First-principles data

Interstitial He in GdRhTe (F-43m) was studied in DFT-r2SCAN, where its binding energy of one added He atom equals -0.72 eV, its volume that one added He atom takes up equals 2.9 Å³ and its change of the cell's net moment with one He atom added equals 0.00 μB.

Within DFT-r2SCAN, a He$_{\mathrm{i}}$ center in orthorhombic MgZr$_8$Al$_2$Pb$_3$SnN$_4$ (Pmn2$_1$) is found to have a binding energy of one added He atom of -0.39 eV, a volume that one added He atom takes up of 19.2 Å³ and a change of the cell's net moment with one He atom added of 0.00 μB.